Crystal	Symmetry	Theory	Remark	Total-energy difference E − E_P-4m2 [meV/atom]
monoclinic scandium niobate	C2/c	BLYP	doubtful: it includes the strain energy of another functional's geometry	-117.2